Calculated properties

Compound; Space group; System; Functional; Cutoff frequency for 50% of the phonon heat transport [cm⁻¹]; Cutoff frequency for 90% of the phonon heat transport [cm⁻¹]
SrCa2Se3; P-3m1, No. 164; at 600 K; r²SCAN+rVV10; 76; 128
Ca2V3O8; C2/m, No. 12; at 300 K; r²SCAN+U; 73; 204
KNaNbOF5; Pna2_1, No. 33; at 300 K; DFT (r2SCAN); 36; 111
InAsO4; I4_1/amd, No. 141; at 600 K; DFT (r2SCAN); 79; 231
BaY2Se4; Pnma; at 300 K; r²SCAN+rVV10; 46; 112
CaAl2S4; Fddd, No. 70; at 600 K; DFT (r2SCAN); 52; 229
Ba2Sr(BO3)2; R-3m, No. 166; at 300 K; DFT (r2SCAN); 50; 190
K2LiAlP2; Ibam, No. 72; at 300 K; DFT (r2SCAN); 66; 186